DFT results

Compound & Symmetry & Method & Energy above the ground-state hull [meV atom⁻¹] & Energy of cohesion [eV/atom] & DOS at the Fermi level [per eV per atom] & Bare Sommerfeld coefficient [mJ/(mol K²)] & Crystal density [g/cm^3] & Formation enthalpy with spin-orbit coupling [eV/atom] \\
\hline
IrPd2Pt & P4mm & r2SCAN & 88 & 5.19 & 1.43 & 13.48 & 16.81 & 0.054 \\
Pd$_{2}$Te & Pnma & r2SCAN & 30 & 3.80 & 0.49 & 3.45 & 9.89 & -0.300 \\